DFT results

Calculations on Cu2NiF6 (space group C2/m) with r²SCAN+U yield an effective density of states in the valence band at 300 K of 9.4e+19 cm^-3, a separation of the two highest valence bands in the VBM spin channel of 0.25 eV and a magnitude of the VBM offset between spin channels of 0.96 eV.